Simulation summary

Formula, Space group, Theory, Result
RbCaCuF6, "Imma, no. 74", r²SCAN, cell volume V 547.6 Å³; number of formula units Z 4
Ca3LaFe4Si4, "P4mm, no. 99", r²SCAN, cell volume V (12 atoms) 235.7 Å³; volume per atom 19.64 Å³